Simulation summary

- Cs2CuCmBr6 in Fm-3m: r2SCAN+rVV10 volume of the unit cell 1320 Å³, number of atoms in the cell 40